Simulation summary

1. NaCuMnTe2 [P3m1, #156]: r2SCAN+rVV10 total magnetic moment per formula unit 0.00 μB
2. Ca4La2Ga5Hf2Si4BO28 [C2, #5]: HSE06 hybrid DFT magnetic moment per formula unit 0.00 μB
3. Mo2Mn2Ni4P3 [Pmmn, #59]: DFT (PBE) total magnetic moment 0.00 μB per formula unit
4. Cs2LiCrBr6 [P-3m1, #164]: BLYP (remark: other calculations of this phase find no net moment) magnetic moment 3.0 μB/formula unit
5. Tl2MnSnBr6 [R-3, #148]: DFT-LDA (remark: another spin order may be lower) total magnetic moment 5.0 μB per formula unit
6. Y2CoPt3Ge4 [P-4m2, #115]: r2SCAN meta-GGA magnetic moment per formula unit 0.00 μB
7. NaMgCuF6 [P312, #149]: TASK (remark: other calculations of this phase find no net moment) total magnetic moment 2.00 μB/formula unit
8. cobalt monogermanide (CoGe) [P6/mmm, #191]: r2SCAN meta-GGA net moment per formula unit 0.00 μB